DFT results

r2SCAN meta-GGA gives Sc6MnP2 (space group P-62m) an unscreened Drude plasma frequency ħω_p of 1.75 eV, a smallest principal Drude plasma energy ħω_p of 1.37 eV, an energy of the lowest plasmon mode of 15.64 eV, a solar absorptance of an opaque sample of 51 %, a luminous transmittance of a 10 nm thick film of 38 % and a spectral width of the hyperbolic regime of 0.00 eV.

r2SCAN meta-GGA gives MgZrPt₂Bi₂ (space group No. 122) a real dielectric function ε_1(633 nm) of 18 and an imaginary dielectric function ε_2(633 nm) of 19.

r2SCAN meta-GGA gives Mn₃Ru₄Ga (space group No. 47) a reflection dip wavelength λ_dip of 570 nm and a reflectance at the local minimum of the reflection spectrum of 55 %.

HSE06 hybrid DFT predicts that a (100)-oriented surface of VF₄ (vanadium(IV) fluoride) (space group No. 14) (terminated by F over F and V, from the bulk band edges) has a conduction band minimum below the vacuum level of 6.4 eV.

r2SCAN meta-GGA predicts that CuPtGaO₄ (space group No. 74) has a theoretical smallest same-k valence-to-conduction gap with SOC of 0.68 eV.

r2SCAN meta-GGA gives SrCa₃Pt (space group No. 65) a reflectance at 450 nm of 44 %, a reflectance at 550 nm of 62 %, a reflectance at 633 nm of 65 % and a reflectance at 650 nm of 65 %.

r2SCAN meta-GGA predicts that PbFCl-type NdSF has an average Bader volume per Nd atom of 16.8 Å³, an average Bader volume per S atom of 25.4 Å³ and an average Bader volume per F atom of 11.8 Å³.

r2SCAN meta-GGA gives Sc2WRu5Si2 (space group P4/mbm) a reflectance at 450 nm of 55 %, a reflectance at 550 nm of 54 %, a reflectance at 633 nm of 55 % and a reflectance at 650 nm of 55 %.

HSE06 + spin-orbit coupling predicts that 2-manganese tetraphosphide (space group No. 2) has a n_i(900 K) of 2.1e+16 cm⁻³.

r2SCAN+rVV10 predicts that the (10-10) surface of La2RuIr5 (space group P-3m1) has a γ_surf of 2.1 J/m^2.

HSE06 hybrid DFT predicts that Cs₂MgNp₂Se₆ (space group No. 12) has a theoretical band gap of 2.3 eV.

r2SCAN+rVV10 gives Cs₂La₂CeSe₆ (space group No. 12) a conduction-band density-of-states effective mass of 32 m0, an electron effective density of states (Nc) at 300 K of 4.5e+21 cm⁻³, an energy difference between the first and second conduction bands of 0.14 eV, a hole mass of 1.9 m0, a density of states effective mass of holes of 3.3 m0 and an effective density of states in the valence band at 300 K of 1.5e+20 cm⁻³.

r2SCAN meta-GGA predicts that KAlSiO₄ (space group No. 82) (remark: without LO-TO splitting) has a top zone-centre optical mode of 1030 cm⁻¹.

DFT (PBEsol) predicts that BaBiBO₄ (barium bismuth oxyborate) (space group No. 12) has a lowest optical phonon frequency at Γ (imaginary shown as negative) of 45.93 cm⁻¹, an average high-frequency dielectric constant of 4.298 and a mean long-wavelength refractive index of 2.073.

r2SCAN+rVV10 gives Ag₃AsSe₄ (space group No. 31) a conduction-band density-of-states effective mass of 0.15 m0, an electron effective density of states (Nc) at 300 K of 1.4e+18 cm⁻³, an energy difference between the first and second conduction bands of 0.55 eV, a hole mass of 1.1 m0, a density of states effective mass of holes of 2.4 m0 and an effective density of states in the valence band at 300 K of 9.4e+19 cm⁻³.

r2SCAN+rVV10 gives the (10-11) surface of Hg5Se4S (space group R3m) (ending in half a plane of Hg over Se, Hg and S) an E_vac − E_F of 4.5 eV.

r2SCAN+rVV10 with HSE06 band edges predicts that interstitial Cu in HfI4 (space group C2/c) (in the growth that favours it most) has a midgap formation energy of 0.53 eV.

r2SCAN meta-GGA gives LiBaAs (space group No. 129) a harmonic average of the effective mass of holes over crystal directions of 0.264 m0.

r2SCAN meta-GGA predicts that YPd6Cu6 (space group Immm) has a Cu–Cu nearest-neighbor distance of 2.47 Å, a minimum Pd–Cu interatomic distance of 2.57 Å and a minimum Y–Pd interatomic distance of 2.93 Å.

DFT-LDA gives a (001)-oriented Rb₂TiBr₄I₂ surface (space group No. 12) (12.4 Å thick film) (remark: doubtful: it includes the strain energy of another functional's geometry) a γ_surf of 0.1 J/m^2.

HSE06 hybrid DFT gives Se on N's site in amorphous Si3N4 (remark: this method missed its lab check in oxides; a learned potential made the glass; only 2 of 6 sites gave a value) a 1σ site-to-site variation in the vertical trap level above E_V, charge state change -1 to 0 of 0.57 eV.

r2SCAN meta-GGA predicts that ScGa2 on 6H-SiC(0001) has an interface energy of 1.55 J/m^2.

r2SCAN meta-GGA gives MnNi3N (space group Pm-3m) a heat of formation of -0.1 eV/atom.

r2SCAN+U predicts that PbCoPuO₆ (space group No. 163) has a ΔE_hull of 178 meV/atom and a D_calc of 8.03 g/cm^3.